Computed values

Calculations on holes in orthorhombic Pb4SeBr6 (#44) with r²SCAN + SOC yield a thermoelectric power (TEP) at 600 K with doping of 1e+18 per cubic centimetre of 781 μV/K, a thermoelectric power (TEP) at 600 K with doping of 1e+19 per cubic centimetre of 582 μV/K and a thermoelectric power (TEP) at 600 K with doping of 1e+20 per cubic centimetre of 384 μV/K.
Calculations on electrons in monoclinic YGa2BO6 (#15) with HSE06 + SOC yield a thermoelectric power (TEP) at 600 K with doping of 1e+18 per cubic centimetre of -486 μV/K, a thermoelectric power (TEP) at 600 K with doping of 1e+19 per cubic centimetre of -291 μV/K and a thermoelectric power (TEP) at 600 K with doping of 1e+20 per cubic centimetre of -119 μV/K.
Calculations on electrons in Bi4Te3Se3 (R3m) with r²SCAN + SOC (remark: The undoped crystal's own electrons and holes change the coefficient by 10 μV/K or more up to 10¹⁹ per cm³ at 300 K, up to 10¹⁹ at 600 K and up to 10²⁰ at 900 K, and the second set's often at heavier doping and lower temperature too. Those values, of which some even have their sign reversed, hang on the gap, and on giving electrons and holes the same relaxation time. r2SCAN usually makes a gap too narrow. HSE06 gives these bands a gap of 0.17 eV) yield a thermoelectric power (TEP) at 600 K with doping of 1e+20 per cubic centimetre of -100 μV/K.
Calculations on holes in orthorhombic Ga2Te5 (#36) with r²SCAN + SOC (remark: The undoped crystal's own electrons and holes change the coefficient by 10 μV/K or more up to 10¹⁹ per cm³ at 900 K, and the second set's often at heavier doping and lower temperature too. Those values hang on the gap, and on giving electrons and holes the same relaxation time. r2SCAN usually makes a gap too narrow) yield a thermoelectric power (TEP) at 600 K with doping of 1e+18 per cubic centimetre of 675 μV/K, a thermoelectric power (TEP) at 600 K with doping of 1e+19 per cubic centimetre of 480 μV/K, a thermoelectric power (TEP) at 600 K with doping of 1e+20 per cubic centimetre of 286 μV/K and a thermoelectric power (TEP) at 600 K with doping of 1e+21 per cubic centimetre of 100 μV/K.
Calculations on holes in LiMgAuSn (F-43m) with r²SCAN + SOC (remark: The undoped crystal's own electrons and holes change the coefficient by 10 μV/K or more up to 10²⁰ per cm³ at 300 K, up to 10²¹ at 600 K and up to 10²¹ at 900 K, and the second set's often at heavier doping and lower temperature too. Those values, of which some even have their sign reversed, hang on the overlap, and on giving electrons and holes the same relaxation time. r2SCAN can close a real gap. HSE06 gives these bands no gap) yield a thermoelectric power (TEP) at 600 K with doping of 1e+18 per cubic centimetre of -1 μV/K, a thermoelectric power (TEP) at 600 K with doping of 1e+19 per cubic centimetre of -1 μV/K, a thermoelectric power (TEP) at 600 K with doping of 1e+20 per cubic centimetre of -1 μV/K and a thermoelectric power (TEP) at 600 K with doping of 1e+21 per cubic centimetre of 3 μV/K.
Calculations on electrons in monoclinic BaAu2(SO4)4 (#12) with HSE06 + SOC (remark: The electrons are so heavy that they may hop rather than move in bands, which the calculation assumes) yield a thermoelectric power (TEP) at 600 K with doping of 1e+18 per cubic centimetre of -789 μV/K, a thermoelectric power (TEP) at 600 K with doping of 1e+19 per cubic centimetre of -591 μV/K, a thermoelectric power (TEP) at 600 K with doping of 1e+20 per cubic centimetre of -392 μV/K and a thermoelectric power (TEP) at 600 K with doping of 1e+21 per cubic centimetre of -192 μV/K.
Calculations on electrons in tetragonal CdBeS2 (#122) with r²SCAN + SOC yield a thermoelectric power (TEP) at 600 K with doping of 1e+18 per cubic centimetre of -426 μV/K, a thermoelectric power (TEP) at 600 K with doping of 1e+19 per cubic centimetre of -234 μV/K and a thermoelectric power (TEP) at 600 K with doping of 1e+20 per cubic centimetre of -85 μV/K.
Calculations on electrons in orthorhombic SrBi2Ta2O9 (#36) with r²SCAN + SOC yield a thermoelectric power (TEP) at 600 K with doping of 1e+18 per cubic centimetre of -572 μV/K, a thermoelectric power (TEP) at 600 K with doping of 1e+19 per cubic centimetre of -375 μV/K, a thermoelectric power (TEP) at 600 K with doping of 1e+20 per cubic centimetre of -186 μV/K and a thermoelectric power (TEP) at 600 K with doping of 1e+21 per cubic centimetre of -57 μV/K.
With r²SCAN + SOC, we obtain for electrons in monoclinic BaSb2 (#11) (remark: The undoped crystal's own electrons and holes change the coefficient by 10 μV/K or more up to 10²⁰ per cm³ at 300 K, up to 10²⁰ at 600 K and up to 10²¹ at 900 K, and the second set's often at heavier doping and lower temperature too. Those values hang on the overlap, and on giving electrons and holes the same relaxation time. r2SCAN can close a real gap) a thermoelectric power (TEP) at 600 K with doping of 1e+18 per cubic centimetre of -36 μV/K, a thermoelectric power (TEP) at 600 K with doping of 1e+19 per cubic centimetre of -40 μV/K, a thermoelectric power (TEP) at 600 K with doping of 1e+20 per cubic centimetre of -73 μV/K and a thermoelectric power (TEP) at 600 K with doping of 1e+21 per cubic centimetre of -77 μV/K.
With HSE06 + SOC, we obtain for electrons in monoclinic Ti(AsO4)F (#15) a thermoelectric power (TEP) at 600 K with doping of 1e+18 per cubic centimetre of -772 μV/K, a thermoelectric power (TEP) at 600 K with doping of 1e+19 per cubic centimetre of -574 μV/K, a thermoelectric power (TEP) at 600 K with doping of 1e+20 per cubic centimetre of -376 μV/K and a thermoelectric power (TEP) at 600 K with doping of 1e+21 per cubic centimetre of -186 μV/K.
Calculations on electrons in CaGaN (P4/nmm) with HSE06 + SOC yield a thermoelectric power (TEP) at 600 K with doping of 1e+18 per cubic centimetre of -8 μV/K, a thermoelectric power (TEP) at 600 K with doping of 1e+19 per cubic centimetre of -8 μV/K, a thermoelectric power (TEP) at 600 K with doping of 1e+20 per cubic centimetre of -8 μV/K and a thermoelectric power (TEP) at 600 K with doping of 1e+21 per cubic centimetre of -7 μV/K.
With r²SCAN + SOC, we obtain for electrons in monoclinic Mg2Si2AsP3 (#5) a thermoelectric power (TEP) at 600 K with doping of 1e+18 per cubic centimetre of -456 μV/K, a thermoelectric power (TEP) at 600 K with doping of 1e+19 per cubic centimetre of -263 μV/K and a thermoelectric power (TEP) at 600 K with doping of 1e+20 per cubic centimetre of -115 μV/K.
With HSE06 + SOC, we obtain for holes in LiLa2SbO6 (P21/c) a thermoelectric power (TEP) at 600 K with doping of 1e+18 per cubic centimetre of 812 μV/K, a thermoelectric power (TEP) at 600 K with doping of 1e+19 per cubic centimetre of 614 μV/K, a thermoelectric power (TEP) at 600 K with doping of 1e+20 per cubic centimetre of 416 μV/K and a thermoelectric power (TEP) at 600 K with doping of 1e+21 per cubic centimetre of 222 μV/K.
With r²SCAN + SOC, we obtain for holes in cubic Mg4P6N12Se (#217) (remark: The holes are so heavy that they may hop rather than move in bands, which the calculation assumes) a thermoelectric power (TEP) at 600 K with doping of 1e+18 per cubic centimetre of 861 μV/K, a thermoelectric power (TEP) at 600 K with doping of 1e+19 per cubic centimetre of 663 μV/K, a thermoelectric power (TEP) at 600 K with doping of 1e+20 per cubic centimetre of 464 μV/K and a thermoelectric power (TEP) at 600 K with doping of 1e+21 per cubic centimetre of 266 μV/K.
With r²SCAN + SOC, we obtain for electrons in monoclinic NbO2 (#14) (remark: The undoped crystal's own electrons and holes change the coefficient by 10 μV/K or more up to 10¹⁹ per cm³ at 600 K and up to 10²⁰ at 900 K, and the second set's often at heavier doping and lower temperature too. Those values hang on the gap, and on giving electrons and holes the same relaxation time. r2SCAN usually makes a gap too narrow. HSE06 gives these bands a gap of 1.16 eV) a thermoelectric power (TEP) at 600 K with doping of 1e+18 per cubic centimetre of -317 μV/K, a thermoelectric power (TEP) at 600 K with doping of 1e+19 per cubic centimetre of -393 μV/K, a thermoelectric power (TEP) at 600 K with doping of 1e+20 per cubic centimetre of -255 μV/K and a thermoelectric power (TEP) at 600 K with doping of 1e+21 per cubic centimetre of -106 μV/K.
With r²SCAN + SOC, we obtain for holes in AgBiSCl2 (Cmcm) (remark: The undoped crystal's own electrons and holes change the coefficient by 10 μV/K or more up to 10¹⁹ per cm³ at 900 K, and the second set's often at heavier doping and lower temperature too. Those values hang on the gap, and on giving electrons and holes the same relaxation time. r2SCAN usually makes a gap too narrow. HSE06 gives these bands a gap of 1.55 eV) a thermoelectric power (TEP) at 600 K with doping of 1e+18 per cubic centimetre of 702 μV/K, a thermoelectric power (TEP) at 600 K with doping of 1e+19 per cubic centimetre of 505 μV/K, a thermoelectric power (TEP) at 600 K with doping of 1e+20 per cubic centimetre of 313 μV/K and a thermoelectric power (TEP) at 600 K with doping of 1e+21 per cubic centimetre of 142 μV/K.
Calculations on holes in monoclinic CsBiO2 (#15) with HSE06 + SOC yield a thermoelectric power (TEP) at 600 K with doping of 1e+18 per cubic centimetre of 754 μV/K, a thermoelectric power (TEP) at 600 K with doping of 1e+19 per cubic centimetre of 555 μV/K, a thermoelectric power (TEP) at 600 K with doping of 1e+20 per cubic centimetre of 358 μV/K and a thermoelectric power (TEP) at 600 K with doping of 1e+21 per cubic centimetre of 165 μV/K.
With r²SCAN + SOC, we obtain for holes in Sr3AlAs3 (Cmce) (remark: The undoped crystal's own electrons and holes change the coefficient by 10 μV/K or more up to 10¹⁸ per cm³ at 900 K, and the second set's often at heavier doping and lower temperature too. Those values hang on the gap, and on giving electrons and holes the same relaxation time. r2SCAN usually makes a gap too narrow. HSE06 gives these bands a gap of 1.52 eV) a thermoelectric power (TEP) at 600 K with doping of 1e+18 per cubic centimetre of 648 μV/K, a thermoelectric power (TEP) at 600 K with doping of 1e+19 per cubic centimetre of 450 μV/K, a thermoelectric power (TEP) at 600 K with doping of 1e+20 per cubic centimetre of 261 μV/K and a thermoelectric power (TEP) at 600 K with doping of 1e+21 per cubic centimetre of 106 μV/K.
Calculations on holes in rhombohedral CdSe (#160) with r²SCAN + SOC (remark: The undoped crystal's own electrons and holes change the coefficient by 10 μV/K or more up to 10¹⁸ per cm³ at 900 K, and the second set's often at heavier doping and lower temperature too. Those values hang on the gap, and on giving electrons and holes the same relaxation time. r2SCAN usually makes a gap too narrow. HSE06 gives these bands a gap of 1.44 eV) yield a thermoelectric power (TEP) at 600 K with doping of 1e+18 per cubic centimetre of 609 μV/K, a thermoelectric power (TEP) at 600 K with doping of 1e+19 per cubic centimetre of 412 μV/K, a thermoelectric power (TEP) at 600 K with doping of 1e+20 per cubic centimetre of 221 μV/K and a thermoelectric power (TEP) at 600 K with doping of 1e+21 per cubic centimetre of 83 μV/K.
Calculations on electrons in monoclinic SrBiO3 (#15) with HSE06 + SOC yield a thermoelectric power (TEP) at 600 K with doping of 1e+18 per cubic centimetre of -527 μV/K, a thermoelectric power (TEP) at 600 K with doping of 1e+19 per cubic centimetre of -332 μV/K, a thermoelectric power (TEP) at 600 K with doping of 1e+20 per cubic centimetre of -153 μV/K and a thermoelectric power (TEP) at 600 K with doping of 1e+21 per cubic centimetre of -56 μV/K.
With r²SCAN + SOC, we obtain for electrons in orthorhombic CdSeO4 (#31) a thermoelectric power (TEP) at 600 K with doping of 1e+18 per cubic centimetre of -450 μV/K, a thermoelectric power (TEP) at 600 K with doping of 1e+19 per cubic centimetre of -256 μV/K and a thermoelectric power (TEP) at 600 K with doping of 1e+20 per cubic centimetre of -95 μV/K.
With r²SCAN + SOC, we obtain for holes in tetragonal Pb2OF2 (#137) a thermoelectric power (TEP) at 600 K with doping of 1e+18 per cubic centimetre of 813 μV/K, a thermoelectric power (TEP) at 600 K with doping of 1e+19 per cubic centimetre of 615 μV/K, a thermoelectric power (TEP) at 600 K with doping of 1e+20 per cubic centimetre of 417 μV/K and a thermoelectric power (TEP) at 600 K with doping of 1e+21 per cubic centimetre of 221 μV/K.
Calculations on electrons in orthorhombic Sc3TaO7 (#20) with HSE06 + SOC yield a thermoelectric power (TEP) at 600 K with doping of 1e+18 per cubic centimetre of -731 μV/K, a thermoelectric power (TEP) at 600 K with doping of 1e+19 per cubic centimetre of -533 μV/K, a thermoelectric power (TEP) at 600 K with doping of 1e+20 per cubic centimetre of -338 μV/K and a thermoelectric power (TEP) at 600 K with doping of 1e+21 per cubic centimetre of -162 μV/K.
Calculations on electrons in tetragonal HfGeO4 (#88) with HSE06 + SOC yield a thermoelectric power (TEP) at 600 K with doping of 1e+18 per cubic centimetre of -698 μV/K, a thermoelectric power (TEP) at 600 K with doping of 1e+19 per cubic centimetre of -499 μV/K, a thermoelectric power (TEP) at 600 K with doping of 1e+20 per cubic centimetre of -304 μV/K and a thermoelectric power (TEP) at 600 K with doping of 1e+21 per cubic centimetre of -129 μV/K.